Computed values

Formula  Space group  Case  Theory  Remark  Result
Cd3Ti2O7  Cmc21, no. 36  temperature: 300  Boltzmann equation in the hybrid HSE06  -  average lattice thermal conductivity at room temperature from the Boltzmann transport equation (HSE06) 2.50 W m-1 K-1; smallest principal value of the HSE06 BTE lattice thermal conductivity tensor at room temperature 2.50 W m-1 K-1; ratio of κL along the most conductive direction to that along the least conductive at room temperature (Boltzmann transport, HSE06) 1.00; average phonon broadening relative to mode frequency at room temperature from the BTE with the HSE06 hybrid functional 4.52 %; fractional contribution of the wave-like channel to κph at room temperature (BTE, HSE06 force constants) 30.00 %
Ba7SrPd3  Cm, no. 8  -  r2SCAN+rVV10  -  strontium electric field gradient (Vzz) 0.92 ×10²¹ V/m²; η of the EFG at Sr 0.27; magnitude of the Sr quadrupole coupling constant 6.82 MHz; highest Sr NQR frequency 1.13 MHz
vertical Sb2Te3/WSSe heterostructure of monolayers  -  -  r2SCAN+rVV10  -  interlayer binding energy per unit area 15.80 meV/Å^2; d_interlayer 3.62 Å; interface dipole 0.029 eV
V2O3F3  P1, no. 1  -  r2SCAN+U shifted to the HSE06 gap  -  photon energy hν at the 1 per micron onset of direct absorption 2.95 eV; calculated offset of the absorption onset above the band gap 0.02 eV; photon energy hν at the 10 per micron onset of direct absorption 3.03 eV; 589 nm absorption coefficient due to k-conserving transitions 0.00 per μm; ideal solar cell efficiency for a 0.5 μm thick absorber with direct absorption only 5.1 %
wurtz-stannite AgCd2GaS4  -  -  r²SCAN  -  density of states effective mass for electrons 0.17 mₑ; effective conduction band density of states (300 K) 1.8e+18 cm⁻³; energy separation to the next conduction band 1.37 eV; hole effective mass mh* 1.2 mₑ; hole DOS mass mdh 1.6 mₑ; Nv at room temperature 5e+19 cm⁻³
Ba2Nb2O5  P4/mmm, no. 123  -  r²SCAN  -  magnetization M 0.00 μB/atom
Rh(111) in contact with LaOBr(001)  -  -  r2SCAN+rVV10  this method failed a lab check: a work of adhesion's change between two substrates  work of separation (WoS) 0.59 J/m^2; min(W_sep, 2γ_metal) 0.59 J/m^2; wetting angle 141 °
Ga2Te5  Cmc21  at 600 K  r2SCAN+rVV10  -  median group velocity vg of the heat carriers in the direction of maximum thermal conductivity 1.2 km/s; median phonon scattering time for heat-carrying modes in the direction of best heat conduction 7.3 ps